Formula & Symmetry & Theory & Surface energy [J/m²] \\
\hline
rhombohedral Mg$_3$Lu$_4$O$_9$(01-12) surface & R32 & r2SCAN meta-GGA & 1.18 \\